DFT results

With isotropic Eliashberg theory in PBEsol, we obtain for LiOsAl<sub>2</sub> (space group Fm-3m, cubic) a superconducting temperature by isotropic Eliashberg theory of 0.3 K.

Calculations on ScMo<sub>2</sub>B<sub>6</sub> (space group R-3m, rhombohedral) with isotropic Eliashberg theory in PBEsol yield a superconducting temperature by isotropic Eliashberg theory of 8.9 K.

Calculations on Li<sub>4</sub>H (space group R-3m, rhombohedral) with isotropic Eliashberg theory in PBEsol yield a superconducting temperature by isotropic Eliashberg theory of 2.3 K.

With isotropic Eliashberg theory in PBEsol, we obtain for AcThBiSb (space group R3m, rhombohedral) a superconducting temperature by isotropic Eliashberg theory of 0.0 K.

With isotropic Eliashberg theory in PBEsol, we obtain for BaCu (space group P6<sub>3</sub>/mmc, hexagonal) a superconducting temperature by isotropic Eliashberg theory of 0.0 K.

Calculations on B2 C1 Ce1 Co2 (space group I4/mmm) with isotropic Eliashberg theory in PBEsol yield a superconducting temperature by isotropic Eliashberg theory of 0.0 K.

With isotropic Eliashberg theory in PBEsol, we obtain for ordered BaGa<sub>1.5</sub>Al<sub>0.5</sub> (space group Cm, monoclinic) a superconducting temperature by isotropic Eliashberg theory of 0.0 K.

Calculations on Li4CuBeSi2 (space group P-6m2) with isotropic Eliashberg theory in r2SCAN yield a superconducting temperature by isotropic Eliashberg theory of 0.0 K.

With isotropic Eliashberg theory in PBEsol, we obtain for Ra2ZnSi (space group P63/mmc) a superconducting temperature by isotropic Eliashberg theory of 0.0 K.

Calculations on Ba1 Te2 Y1 (space group P6_3/mmc) with isotropic Eliashberg theory in PBEsol yield a superconducting temperature by isotropic Eliashberg theory of 0.0 K.

With isotropic Eliashberg theory in PBEsol, we obtain for RaPdHg (space group P6<sub>3</sub>/mmc, hexagonal) a superconducting temperature by isotropic Eliashberg theory of 0.0 K.

With isotropic Eliashberg theory in PBEsol, we obtain for NaCu<sub>4</sub>S<sub>4</sub> (space group P-3m1, trigonal) a superconducting temperature by isotropic Eliashberg theory of 0.0 K.

Calculations on LuPdCd (space group P-62m, hexagonal) with isotropic Eliashberg theory in PBEsol yield a superconducting temperature by isotropic Eliashberg theory of 0.8 K.

With isotropic Eliashberg theory in r2SCAN, we obtain for LaCu<sub>2</sub>Si<sub>2</sub> (space group I4/mmm, tetragonal) a superconducting temperature by isotropic Eliashberg theory of 0.0 K.

Calculations on CaTi<sub>3</sub>Bi<sub>4</sub> (space group Fmmm, orthorhombic) with isotropic Eliashberg theory in r2SCAN yield a superconducting temperature by isotropic Eliashberg theory of 0.0 K.